Q: What does r2SCAN meta-GGA give for RhCoZr₂ [Pmn2₁]?
A: The elastic constant (C44) is 44.3 GPa, the elastic constant (C55) is 51.5 GPa and the elastic constant (C66) is 65.4 GPa.

Task: estimate the r2SCAN meta-GGA result for Co₆LuGe₆ [P6/mmm].
Answer: absorption of a small sphere in water (400 to 700 nm) 12 μm²/μm³ and absorption of a small sphere in water (700 to 1350 nm) 4.8 μm²/μm³

Q: What does r2SCAN meta-GGA give for Ba(OH)F [Pmn21]?
A: The hole mass (along a) is 7.5 m_e, the hole mass (along c) is 17 m_e and the hole mass (along b) is 17 m_e.

Task: estimate the r2SCAN meta-GGA result for Al₄Au₂Y₃ [C2/m].
Answer: bulk modulus 88 GPa

Task: estimate the r2SCAN meta-GGA result for Ti₄Sr₄O₁₁ [Amm2].
Answer: reflectance at 589 nm 12.15 %, refractive index at 589 nm 1.865, extinction coefficient at 589 nm 0.533, refractive index at 193 nm 1.710 and extinction coefficient at 193 nm 0.939

Task: estimate the r2SCAN meta-GGA result for GaAg₉S₆ [P1].
Answer: electrons per atom (filled shells, Ag 4d) 9.8, band centre from the valence band top (filled shells, Ag 4d) -3.62 eV, electrons per atom (filled shells, Ga 4s) 0.9, band centre from the valence band top (filled shells, Ga 4s) -8.18 eV, electrons per atom (filled shells, Ga 4p) 1.8 and electrons per atom (filled shells, S 3p) 4.9

Q: What does r2SCAN meta-GGA give for ZrPtCu4 [F-43m]?
A: The electron phonon coupling lambda is 0.13, the three lowest branches share of lambda is 23 %, the superconducting temperature is 0.00 K, the superconducting temperature anisotropic is 0.00 K, the Sommerfeld coefficient with phonon enhancement is 3.3 mJ/(K² mol of formula units) and the states of both spins at Fermi level is 0.21 per eV per atom.

Q: What does HSE06 with spin–orbit coupling give for the interface of GaSb₀.₆₈₇₅As₀.₃₁₂₅ with Al₀.₁₂₅In₀.₈₇₅As grown on InP(001)?
A: The electron barrier from the first layer into the second is -0.580 eV, the hole barrier from the first layer into the second is 0.528 eV, the calculated first layer's gap is 0.652 eV and the calculated second layer's gap is 0.600 eV.

Task: estimate the r2SCAN+rVV10 result for K3TlCe3S8 [R-3m].
Answer: states at Fermi level with spin-orbit coupling 1.07 per eV per atom

Task: estimate the HSE06 hybrid DFT result for the (100) facet of In₂CdGeAs₄ [I4̄2m] (6.0 Å film).
Answer: calculated smallest direct gap 1.087 eV

Q: What does r2SCAN meta-GGA give for Zn₄BiKO₇ [P6₃mc]?
A: The field gradient Vzz (K) is 0.013 ×10²¹ V/m², the field gradient's asymmetry (K) is 0.00, the quadrupole coupling size (K) is 0.019 MHz, the highest NQR line (K) is 0.010 MHz, the field gradient Vzz (Bi) is 1.10 ×10²¹ V/m² and the field gradient's asymmetry (Bi) is 0.00.

Q: What does r2SCAN shifted to the HSE06 gap with spin–orbit coupling give for Bi3O2Se3 [I4/mmm]?
A: The calculated onset above band gap is 0.15 eV, the direct absorption at 589 nm is 43 per μm and the efficiency of an ideal solar cell 0.5 μm thick by direct absorption is 10.5 %.

Task: estimate the r2SCAN meta-GGA result for Ni₂CaGe₂ [I4/mmm] (remark: metallic, and in good metals electrons carry most of the heat).
Answer: electronic thermal conductivity by Wiedemann Franz at 300 K 41 W/(m K), bulk over shear modulus 2.16, longitudinal sound speed 5.06 km/s, transverse sound speed 2.71 km/s, mean sound speed 3.02 km/s, Debye temperature 355 K and minimum lattice thermal conductivity 0.90 W/(m K)

Q: What does r2SCAN+rVV10 give for MnBiSe₂ [R3̄m]?
A: The sizes of spin moments (with spin-orbit coupling, Mn) is 3.83 μB and the net spin moment (with spin-orbit coupling) is 3.94 μB per formula unit.

Q: What does DFT (PBEsol) give for ScZnAsSe [R3m]?
A: The lowest optical phonon at the zone centre (negative if imaginary) is 35.77 cm⁻¹.

Q: What does r2SCAN meta-GGA give for Sr4BiO6 [R-3c]?
A: The mean Bader basin volume (Sr) is 17.4 Å³, the mean Bader basin volume (Bi) is 14.5 Å³ and the mean Bader basin volume (O) is 16.3 Å³.

Task: estimate the r2SCAN+U result for TlFeP₂O₈ [C2/m].
Answer: formation energy -2.0 eV/atom

Q: What does r2SCAN+rVV10 give for C26H34N4O10 [P-1]?
A: The mean electron effective mass is 18.00 m_e.

Task: estimate the r2SCAN meta-GGA result for Hf4MoSi3C8 [P3m1].
Answer: density of states within about 0.4 eV of the Fermi level 0.233 states/eV per atom

Task: estimate the r2SCAN+rVV10 result for the (100) facet of La₆As₃PS₂ [C2/m] (terminated by La₂AsS over La₂AsP).
Answer: tensile surface stress averaged over directions 1.1 N/m

Q: What does r2SCAN+rVV10 with HSE06 band edges give for a cubic LuMg(110)/orthorhombic YAlO₃(100) stack (remark: this method failed a lab check: a barrier's change between two metals on one substrate)?
A: The electron barrier is 2.17 eV and the hole barrier is 5.19 eV.

Task: estimate the r2SCAN meta-GGA result for PbPuB₂O₆ [R3̄].
Answer: volume 13 Å³/atom

Task: estimate the r2SCAN meta-GGA result for Sr₄Ba₅ [I4/mmm].
Answer: volume 62 Å³/atom

Task: estimate the r2SCAN meta-GGA result for CdCa₂TeO₆ [P2₁/c].
Answer: strongest infrared line 411 cm-1, strongest infrared line's intensity 1021 km/mol, total infrared intensity 6630 km/mol and highest polar longitudinal frequency 728 cm-1

Q: What does r2SCAN+rVV10 give for amorphous silicon aluminum oxynitride (Si₀.₆₅Al₀.₃₅O₀.₆₇₈N₀.₇₆₅) (remark: a learned potential made the glass; this method failed its lab check; its conductivities tend to be low)?
A: The Allen-Feldman thermal conductivity (100 K) is 0.490 W/(m K), the Allen-Feldman thermal conductivity (150 K) is 0.765 W/(m K), the Allen-Feldman thermal conductivity (200 K) is 0.972 W/(m K), the Allen-Feldman thermal conductivity (250 K) is 1.13 W/(m K), the Allen-Feldman thermal conductivity (400 K) is 1.39 W/(m K) and the Allen-Feldman thermal conductivity (500 K) is 1.49 W/(m K).

Q: What does r2SCAN+U and HSE06 give for Co5FeS8 [F-43m]?
A: The largest shear thickness coupling k2 is 0.7 %, the largest clamped film e31f is 0.23 C/m² and the largest harvesting figure is 0.48 GPa.

Q: What does r2SCAN meta-GGA give for K₂SeO₄ [Pnma]?
A: The mean electron effective mass is 0.60 m_e.

Task: estimate the r2SCAN with HSE06 band edges result for interstitial O in SbP5O14 [Pnma] (in the growth that favours it most).
Answer: formation energy with Fermi level at valence band top (charge +2) 0.53 eV, formation energy with Fermi level at valence band top (charge +1) 2.26 eV, formation energy with Fermi level at valence band top (charge 0) 3.28 eV, formation energy with Fermi level at valence band top (charge -1) 5.22 eV and formation energy with Fermi level at valence band top (charge -2) 6.36 eV

Q: What does r2SCAN+rVV10 give for the cubic ZnAl₂O₄(100)/cubic MgS(100) interface?
A: The shortest distance across is 1.91 Å.

Task: estimate the r2SCAN meta-GGA result for MnHfSb₂ [P3̄m1].
Answer: magnetisation 0.53 T and spin polarisation at Fermi level -10 %

Task: estimate the HSE06 hybrid DFT result for Zn₂AuBa [R3m].
Answer: density of states within about 0.2 eV of the Fermi level 0.421 states/eV per atom and mean Fermi velocity 7.282 10⁵ m/s

Q: What does r2SCAN meta-GGA give for Be₂CuNi [Fm3̄m]?
A: The shear modulus is 84 GPa and the Young's modulus is 217 GPa.